First-principles data

Sn2Ge3Te5 (C2/m) / PET-OMat-S (machine-learned potential) / unit cell volume 587.2 Å³ / number of formula units Z 2
Pd21Pb2P6 (Fm-3m) / r²SCAN / unit cell volume (Z = 4) 1776 Å³